Computed values

| compound | symmetry | case | method | phonon frequency below which 50% of the heat is carried [cm^-1] | phonon frequency below which 90% of the heat is carried [cm^-1] |
|---|---|---|---|---|---|
| BaGe6N8 | Imm2, orthorhombic | 600 K | r2SCAN | 65 | 233 |
| TiCrPdO6 | P42nm, tetragonal | 300 K | r2SCAN | 89 | 250 |